First-principles data

| formula | symmetry | method | E_hull [meV per atom] | cohesive energy Ec [eV/atom] | DOS at the Fermi level [per eV per atom] | γ_band [mJ/(mol K²)] | crystal density [g/cm³] | SOC-corrected formation energy [eV/atom] |
|---|---|---|---|---|---|---|---|---|
| Al₂HfSc | P4/mmm | r²SCAN | 86 | 4.78 | 0.51 | 4.84 | 6.07 | -0.389 |